DFT results

SrNiS2O (Cmcm) was studied in r²SCAN, where its unit-cell volume (Z = 4) equals 342.7 Å³ and its volume per atom equals 17.13 Å³.

Y3Cu2Sn4 (C2/m) was studied in r²SCAN, where its unit cell volume (18 atoms) equals 416.9 Å³.

Y4MgZnSe8 (F-43m) was studied in PET-OMAD-S (machine-learned potential), where its volume of the conventional unit cell equals 1498 Å³ and its number of atoms in the cell equals 56.

Within PBEsol+D3(BJ), BeZn4Se5 (I-4) is found to have a cell volume (Z = 2) of 410.5 Å³ and a volume per atom of 20.53 Å³.